Cs4Pd(PO4)2 [P-1] by r²SCAN → electrons per atom (filled shells, Cs 5p) 5.9, band centre from the valence band top (filled shells, Cs 5p) -7.28 eV, electrons per atom (filled shells, Pd 4d) 8.6, band centre from the valence band top (filled shells, Pd 4d) -1.57 eV, electrons per atom (filled shells, P 3p) 1.1, band centre from the valence band top (filled shells, P 3p) -5.14 eV
BaAg₂ZnF₈ [P1̄] by r²SCAN → electrons per atom (filled shells, Ag 4d) 9.3, band centre from the valence band top (filled shells, Ag 4d) -2.53 eV, electrons per atom (filled shells, Ba 5p) 5.9, band centre from the valence band top (filled shells, Ba 5p) -10.05 eV, electrons per atom (filled shells, Zn 3d) 9.9, band centre from the valence band top (filled shells, Zn 3d) -3.73 eV
Mo₂NCl₇ [P1̄] by r2SCAN+U+rVV10 → electrons per atom (filled shells, Mo 4d) 4.0, band centre from the valence band top (filled shells, Mo 4d) -3.71 eV, electrons per atom (filled shells, N 2p) 3.6, band centre from the valence band top (filled shells, N 2p) -3.71 eV, electrons per atom (filled shells, Cl 3p) 5.3, band centre from the valence band top (filled shells, Cl 3p) -2.45 eV
YPt2In2 [P4/nmm] by r²SCAN → electrons per atom (filled shells, Y 4d) 1.8, band centre from the Fermi level (filled shells, Y 4d) -2.60 eV, electrons per atom (filled shells, Pt 5d) 9.0, band centre from the Fermi level (filled shells, Pt 5d) -3.33 eV, electrons per atom (filled shells, In 5s) 1.1, band centre from the Fermi level (filled shells, In 5s) -6.32 eV
Hf₃NiPt₂Zn₃ [P6̄2m] by r²SCAN → electrons per atom (filled shells, Zn 3d) 9.9, band centre from the Fermi level (filled shells, Zn 3d) -7.29 eV
Ca₄AgAu₃ [Pmm2] by r²SCAN → electrons per atom (filled shells, Ag 4d) 9.9, band centre from the Fermi level (filled shells, Ag 4d) -5.24 eV, electrons per atom (filled shells, Au 5d) 9.8, band centre from the Fermi level (filled shells, Au 5d) -4.80 eV
Cu6Zn3Ga [P21/m] by r²SCAN → electrons per atom (filled shells, Ga 4p) 2.9, band centre from the Fermi level (filled shells, Ga 4p) -4.24 eV
Ag₂HgPdCl₆ [P1̄] by r2SCAN+rVV10 → electrons per atom (filled shells, Cl 3p) 5.5, band centre from the valence band top (filled shells, Cl 3p) -2.72 eV
ErTl₃ [Pm3̄m] by r²SCAN → electrons per atom (filled shells, Er 5d) 2.1, band centre from the Fermi level (filled shells, Er 5d) -2.24 eV, electrons per atom (filled shells, Tl 6s) 1.3, band centre from the Fermi level (filled shells, Tl 6s) -6.31 eV, electrons per atom (filled shells, Tl 6p) 1.8, band centre from the Fermi level (filled shells, Tl 6p) -3.00 eV
Ti₂CrNiIr₂Al₂ [P4̄m2] by r²SCAN → electrons per atom (filled shells, Ir 5d) 8.0, band centre from the Fermi level (filled shells, Ir 5d) -3.87 eV, electrons per atom (filled shells, Al 3p) 2.5, band centre from the Fermi level (filled shells, Al 3p) -4.01 eV
Mg₂Rh₂Ga [P4/mbm] by r²SCAN → electrons per atom (filled shells, Rh 4d) 8.7, band centre from the Fermi level (filled shells, Rh 4d) -2.65 eV, electrons per atom (filled shells, Ga 4s) 1.3, band centre from the Fermi level (filled shells, Ga 4s) -7.13 eV, electrons per atom (filled shells, Ga 4p) 2.5, band centre from the Fermi level (filled shells, Ga 4p) -3.51 eV
FeNiP6 [C2/m] by r²SCAN → electrons per atom (filled shells, Fe 3d) 7.1, band centre from the Fermi level (filled shells, Fe 3d) -2.15 eV, electrons per atom (filled shells, Ni 3d) 8.7, band centre from the Fermi level (filled shells, Ni 3d) -3.66 eV, electrons per atom (filled shells, P 3p) 3.4, band centre from the Fermi level (filled shells, P 3p) -4.66 eV
LaAg₂Al₄ [Cmmm] by r²SCAN → electrons per atom (filled shells, La 5d) 2.3, band centre from the Fermi level (filled shells, La 5d) -1.98 eV, electrons per atom (filled shells, La 4f) 0.1, band centre from the Fermi level (filled shells, La 4f) -1.47 eV, electrons per atom (filled shells, Ag 4d) 9.7, band centre from the Fermi level (filled shells, Ag 4d) -5.81 eV
pseudowollastonite-type SrGeO3 [C2/c] by r²SCAN → electrons per atom (filled shells, Ge 4s) 0.6, band centre from the valence band top (filled shells, Ge 4s) -6.56 eV, electrons per atom (filled shells, Ge 4p) 1.0, band centre from the valence band top (filled shells, Ge 4p) -3.38 eV, electrons per atom (filled shells, O 2p) 5.1, band centre from the valence band top (filled shells, O 2p) -1.62 eV
La₂YSb₃ [P3̄m1] by r2SCAN+rVV10 → electrons per atom (filled shells, Sb 5p) 3.8, band centre from the Fermi level (filled shells, Sb 5p) -1.82 eV
AgV2O6H [C2/c] by r²SCAN → electrons per atom (filled shells, Ag 4d) 9.8, band centre from the valence band top (filled shells, Ag 4d) -1.39 eV, electrons per atom (filled shells, V 3d) 2.9, band centre from the valence band top (filled shells, V 3d) -4.28 eV, electrons per atom (filled shells, O 2p) 4.8, band centre from the valence band top (filled shells, O 2p) -3.43 eV